DFT results

| compound | space group | case | functional | remark | result |
|---|---|---|---|---|---|
| orthorhombic VB(010)/orthorhombic GeF2(011) | - | - | r²SCAN+rVV10 | - | shortest film–substrate distance 1.84 angstrom; interface dipole -0.67 eV |
| Sr2ZnO2Br2 | C2/m, monoclinic | - | r2SCAN | - | direction-averaged hole mass m_h (harmonic mean) 1.819 mₑ |
| CaCu | R-3m | - | rSCAN | - | volume per atom 26.7 Å^3/atom |
| SrAuScSe3 | P21/m, monoclinic | conduction electrons | r²SCAN with spin–orbit coupling | The undoped crystal's own electrons and holes change the coefficient by 10 μV/K or more up to 10¹⁹ per cm³ at 300 K, up to 10²⁰ at 600 K and up to 10²⁰ at 900 K, and the second set's often at heavier doping and lower temperature too. Those values hang on the gap, and on giving electrons and holes the same relaxation time. r2SCAN usually makes a gap too narrow. HSE06 gives these bands a gap of 0.50 eV | highest power factor normalised by the relaxation time at 300 K 4.0 ×10¹⁰ W/(m K² s); highest power factor normalised by the relaxation time at 600 K 9.0 ×10¹⁰ W/(m K² s); highest power factor normalised by the relaxation time at 900 K 12 ×10¹⁰ W/(m K² s) |
| Tl2HgGeSe4 | I-42m, tetragonal | - | r²SCAN+rVV10 | - | zz component of the Se electric-field-gradient tensor in its principal axis system 26.4 ×10²¹ V/m²; selenium electric field gradient (EFG) asymmetry parameter 0.78 |
| La3Mg4Ni4 | Immm | - | r2SCAN | - | CIELAB lightness 82; a* value 1; CIELAB b* (+ yellow, − blue) 2; metric chroma C*_ab 2 |
| Sr3In11 | Immm, orthorhombic | - | r2SCAN | - | EPC constant λ 0.58; relative contribution of the three lowest phonon branches to λ 21 %; T_c 0.99 K; T_c^aniso 1.0 K; superconducting transition temperature from the McMillan formula 1.2 K; superconducting transition temperature from the Allen–Dynes formula 1.2 K |
| MgTi | P4/nmm, tetragonal | - | r2SCAN | - | imaginary part of the dielectric constant due to interband transitions at 0.5 eV 30; imaginary part of the dielectric constant due to interband transitions at 0.75 eV 44; imaginary part of the dielectric constant due to interband transitions at 1 eV 48; imaginary part of the dielectric constant due to interband transitions at 1.25 eV 40; imaginary part of the dielectric constant due to interband transitions at 1.5 eV 38; imaginary part of the dielectric constant due to interband transitions at 2 eV 33 |
| RbLiNbF6 | P-31c | - | r2SCAN | - | splitting between the top valence band and the next same-spin band 0.00 eV |
| C2/c Nb2O5(111) on C2/c LuNbO4(010) | - | - | r²SCAN+rVV10 with HSE06 band edges | - | valence band offset (Nb2O5 relative to LuNbO4) 0.78 eV; conduction band offset (Nb2O5 relative to LuNbO4) -0.32 eV |
| Ga3Se2S | P3m1, trigonal | -0.75% biaxial strain in the (0001) plane | MS2 | - | direction-averaged hole mass m_h (harmonic mean) 0.459 mₑ |
| PbSnO4 | Cmmm, orthorhombic | - | HSE06 | - | computed minimum vertical gap between the valence and conduction bands 1.41 eV; computed E_g^SOC 1.38 eV; crystal density 8.36 g cm⁻³; decomposition energy ΔE_d (compound minus competing phases) 17 meV atom⁻¹ |
| CsKSnS3 | C2/m | - | r²SCAN with spin–orbit coupling | - | spin splitting of the valence band 0.00 meV; spin-splitting parameter α of the valence band 0.00 eV Å; conduction-electron spin splitting 0.00 meV; conduction-band spin-splitting coefficient α 0.00 eV Å |
| La2PdCuGe2 | P-6m2, hexagonal | - | r2SCAN | - | bulk elastic modulus 87 GPa |
| BaY2Si2O7F2 | P-1, triclinic | H_{i} center, in the growth that favours it most | r²SCAN with HSE06 band edges | - | formation energy (E_F = E_g/2) 1.51 eV |
| Sn5Ge2Si3 | Imm2, orthorhombic | -0.8% biaxial strain in the (100) plane | PBEsol | - | lowest zone-center optical phonon frequency (negative if imaginary) 27.27 cm^-1 |